| Compound | Symmetry | Theory | Magnetic moment [μB/atom] |
|---|---|---|---|
| tetragonal CsNa₂Pb₂Cl₇ | I4/mmm | DFT-r2SCAN | 0.0 |